Calculated properties

trigonal MgBe2N2(0001) on a rhombohedral Al6Ge5(10-11) substrate | r2SCAN+rVV10 with HSE06 band edges | VBO (MgBe2N2 relative to Al6Ge5): -1.87 eV | CBO (MgBe2N2 relative to Al6Ge5): 2.75 eV
SrCaInSn (F-43m) | DFT-r2SCAN | lightness (L*): 80 | CIE a*: 4 | b* (CIELAB color): 9 | chroma (C*_ab): 10